[LAK] NZP-type RbTi₂(PO₄)₃: volume of the conventional unit cell (hexagonal axes) = 1430 Å³, number of formula units Z = 6
[r2SCAN+D4] SbP₃O₄F₄ (space group P1, No. 1): volume of the conventional unit cell = 187.9 Å³, number of atoms in the cell = 12